Calculated properties

Within r2SCAN, Mg2Ge2As3P (space group C2) is found to have a Cv (T = 50 K) of 48.8 J/(mol K), a Cv (T = 100 K) of 105.6 J/(mol K), a Cv (T = 200 K) of 163.2 J/(mol K), a Cv (T = 298 K) of 180.8 J/(mol K), a Cv (T = 600 K) of 194.4 J/(mol K) and a Cv (T = 1000 K) of 197.6 J/(mol K).

Within r2SCAN+rVV10, rhombohedral Bi5Al3Cl12 (space group R-3c) is found to have a Cv (T = 50 K) of 228 J/(mol K), a Cv (T = 100 K) of 340 J/(mol K), a Cv (T = 200 K) of 424 J/(mol K), a Cv (T = 298 K) of 458 J/(mol K), a Cv (T = 600 K) of 488 J/(mol K) and a Cv (T = 1000 K) of 494 J/(mol K).

MgTe6O13 (space group R-3) was studied in r2SCAN, where its Cv (T = 50 K) equals 80 J/(mol K), its Cv (T = 100 K) equals 186 J/(mol K), its Cv (T = 200 K) equals 322 J/(mol K), its Cv (T = 298 K) equals 392 J/(mol K), its Cv (T = 600 K) equals 464 J/(mol K) and its Cv (T = 1000 K) equals 486 J/(mol K).

Within r2SCAN, orthorhombic Ba3BP3O12 (space group Ibca) is found to have a Cv (T = 50 K) of 82 J/(mol K), a Cv (T = 100 K) of 158 J/(mol K), a Cv (T = 200 K) of 249 J/(mol K), a Cv (T = 298 K) of 310 J/(mol K), a Cv (T = 600 K) of 407 J/(mol K) and a Cv (T = 1000 K) of 446 J/(mol K).

monoclinic Na2C3O2 (space group C2/c) was studied in r2SCAN, where its Cv (T = 50 K) equals 25.2 J/(mol K), its Cv (T = 100 K) equals 67.9 J/(mol K), its Cv (T = 200 K) equals 105.0 J/(mol K), its Cv (T = 298 K) equals 121.8 J/(mol K), its Cv (T = 600 K) equals 147.7 J/(mol K) and its Cv (T = 1000 K) equals 161.7 J/(mol K).

Within r2SCAN, orthorhombic ZnInON (space group Pmc21) is found to have a Cv (T = 50 K) of 17.6 J/(mol K), a Cv (T = 100 K) of 38.0 J/(mol K), a Cv (T = 200 K) of 64.8 J/(mol K), a Cv (T = 298 K) of 79.6 J/(mol K), a Cv (T = 600 K) of 93.6 J/(mol K) and a Cv (T = 1000 K) of 97.6 J/(mol K).

orthorhombic neodymium oxyfluoride (NdOF) (space group Pnma) was studied in r2SCAN, where its Cv (T = 50 K) equals 13.2 J/(mol K), its Cv (T = 100 K) equals 32.4 J/(mol K), its Cv (T = 200 K) equals 54.6 J/(mol K), its Cv (T = 298 K) equals 63.6 J/(mol K), its Cv (T = 600 K) equals 71.7 J/(mol K) and its Cv (T = 1000 K) equals 73.8 J/(mol K).

monoclinic MnTa2S6 (space group C2/m) was studied in r2SCAN+rVV10, where its Cv (T = 50 K) equals 38.7 J/(mol K), its Cv (T = 100 K) equals 98.1 J/(mol K), its Cv (T = 200 K) equals 171.0 J/(mol K), its Cv (T = 298 K) equals 197.1 J/(mol K), its Cv (T = 600 K) equals 216.9 J/(mol K) and its Cv (T = 1000 K) equals 221.4 J/(mol K).